Computed values

At the DFT-PBEsol level, Ba$_2$PtSi [Amm2] shows a volume of the unit cell of 240.2 Å³ and a number of atoms in the cell of 8.
According to DFT-PBEsol, rock salt hafnium nitride has a volume of the unit cell (Z = 4) of 90.94 Å³.
At the r²SCAN+rVV10 level, NaZn$_4$As$_3$ [R-3m] shows a volume of the unit cell (hexagonal axes) of 476.4 Å³, a number of formula units Z of 3 and a volume per atom of 19.85 Å³.
According to DFT (LDA), NaBaScWO$_6$ [F-43m] has a volume of the unit cell (40 atoms) of 505.8 Å³ and a volume per atom of 12.64 Å³.
According to DFT-r2SCAN, AlInF$_4$ [C2/c] has a volume of the unit cell of 321.8 Å³ and a number of formula units Z of 4.
At the DFT-r2SCAN level, CuZr$_2$Se$_4$ [Fd-3m] shows a volume of the unit cell (Z = 8) of 1296 Å³.
According to DFT-r2SCAN, Y16NiRu15O48 [P-1] has a volume of the unit cell of 912.8 Å³ and a number of formula units Z of 1.
At the HSE06+D3 level, SnBr3 [C2/m] shows a volume of the unit cell of 701.1 Å³ and a number of formula units Z of 4.